PET-OMAD-S (machine-learned potential) gives PtS (P42/mmc) an absolute entropy at 298.15 K of 59.40 J/(mol K). In experiments on PtS (P42/mmc), the standard entropy is 55.1 J/(mol K) (298 K). PBEsol predicts that hexagonal Y2O2S has an absolute entropy at 298.15 K of 108.75 J/(mol K).